Simulation summary

Q: What does DFT (LDA) give for TaNBr (P3m1)?
A: The unit cell volume is 196.9 Å³ and the number of formula units Z is 4.